First-principles data

[r2SCAN] CuPtPdNi in I-4m2: shortest Ni–Pd bond length = 2.61 Å, shortest Ni–Pt bond length = 2.61 Å, shortest Pd–Cu bond length = 2.61 Å
[r2SCAN] Pd5Mg3 in Pbam: shortest Mg–Pd bond length = 2.62 Å
[r2SCAN] CdPdGd4 in F-43m: shortest Gd–Pd bond length = 2.89 Å, distance between nearest cadmium atoms = 3.13 Å, shortest Gd–Cd bond length = 3.33 Å
[r2SCAN+U] triclinic FeVO4 in P-1: shortest V–O bond length = 1.65 Å, shortest Fe–O bond length = 1.87 Å
[r2SCAN] Mg2Ag5Al in Pbam: shortest Ag–Al bond length = 2.72 Å, shortest Mg–Ag bond length = 2.83 Å
[r2SCAN+rVV10] PaCs2Cl2F4 in C2/m: shortest Pa–F bond length = 2.16 Å, shortest Pa–Cl bond length = 2.74 Å, shortest Cs–F bond length = 3.06 Å
[r2SCAN] Sr2Zn4Ga3Si in P-4m2: shortest Zn–Ga bond length = 2.54 Å, shortest Zn–Si bond length = 2.57 Å, shortest Sr–Zn bond length = 3.29 Å
[r2SCAN] Ag3Au4 in I4/mmm: shortest Ag–Au bond length = 2.85 Å
[r2SCAN] ZnHgF6 in P-1: shortest Zn–F bond length = 1.83 Å, shortest Hg–F bond length = 1.99 Å
[r2SCAN] Zn4Ag4La3 in Immm: distance between nearest zinc atoms = 2.59 Å, shortest Ag–Zn bond length = 2.61 Å, shortest La–Zn bond length = 3.28 Å
[r2SCAN+U] CoAgF4 in Cmmm: shortest Co–F bond length = 1.83 Å, shortest Ag–F bond length = 2.39 Å
[r2SCAN+U] BaNiP2O7 in P-1: shortest P–O bond length = 1.49 Å, shortest Ni–O bond length = 1.99 Å, shortest Ba–O bond length = 2.72 Å
[r2SCAN] PdNi2Co3 in C2/m: distance between nearest cobalt atoms = 2.39 Å, distance between nearest nickel atoms = 2.41 Å, shortest Ni–Pd bond length = 2.55 Å
[r2SCAN] V4SiSb2 in I4/mcm: distance between nearest silicon atoms = 2.36 Å, shortest V–Si bond length = 2.51 Å, shortest V–Sb bond length = 2.71 Å
[r2SCAN] Bi2EuO4At in P4/mmm: shortest Bi–O bond length = 2.25 Å, shortest Eu–O bond length = 2.44 Å, shortest Bi–At bond length = 3.74 Å
[r2SCAN] Zn5Cu in Pmma: shortest Cu–Zn bond length = 2.59 Å, distance between nearest zinc atoms = 2.61 Å
[r2SCAN] AuCuBa4 in P21/c: shortest Ba–Cu bond length = 3.25 Å, shortest Ba–Au bond length = 3.28 Å
[r2SCAN] GaMoSc in Imma: distance between nearest molybdenum atoms = 2.58 Å, distance between nearest gallium atoms = 2.66 Å, shortest Sc–Ga bond length = 3.04 Å
[r2SCAN] Al3CoSc2 in P63/mmc: shortest Co–Al bond length = 2.55 Å, shortest Sc–Al bond length = 2.96 Å
[r2SCAN] AuZnCuF6 in C2/c: shortest Cu–F bond length = 1.89 Å, shortest Zn–F bond length = 1.99 Å, shortest Au–F bond length = 2.08 Å
[r2SCAN] V4Al2CN in P-3m1: shortest V–N bond length = 1.99 Å, shortest V–C bond length = 2.01 Å, shortest V–Al bond length = 2.71 Å
[r2SCAN+rVV10] AuSb3 in R-3m: shortest Au–Sb bond length = 2.84 Å, distance between nearest antimony atoms = 3.05 Å
[r2SCAN+rVV10] K2CsTe2 in P21/m: distance between nearest tellurium atoms = 3.04 Å, shortest K–Te bond length = 3.32 Å, shortest Cs–Te bond length = 3.78 Å
[r2SCAN] SrMg6In4 in P-6m2: shortest Mg–In bond length = 2.89 Å, shortest Sr–In bond length = 3.70 Å
[r2SCAN+U] Cr3TeO8 in P63mc: shortest Cr–O bond length = 1.88 Å, shortest Te–O bond length = 1.91 Å
[r2SCAN] WRh2Pd in Pmmn: shortest Rh–Pd bond length = 2.68 Å, shortest W–Rh bond length = 2.68 Å
[r2SCAN] CaRhO3 in P21/m: shortest Rh–O bond length = 1.93 Å, shortest Ca–O bond length = 2.32 Å
[r2SCAN] SnPtY in Pnma: shortest Pt–Sn bond length = 2.68 Å, shortest Y–Pt bond length = 3.03 Å
[r2SCAN+U] double perovskite IrFeSr2O6 in C2/m: shortest Ir–O bond length = 1.96 Å, shortest Fe–O bond length = 2.00 Å, shortest Sr–O bond length = 2.55 Å
[r2SCAN] ZnBa3ON2 in P4/mmm: shortest Zn–N bond length = 1.82 Å, shortest Ba–O bond length = 2.58 Å, shortest Ba–N bond length = 2.76 Å
[r2SCAN+rVV10] WO2F2 in Cc: shortest W–O bond length = 1.75 Å, shortest W–F bond length = 1.86 Å
[r2SCAN] AcGeRuO6 in P-31c: shortest Ge–O bond length = 1.90 Å, shortest Ru–O bond length = 1.95 Å, shortest Ac–O bond length = 2.53 Å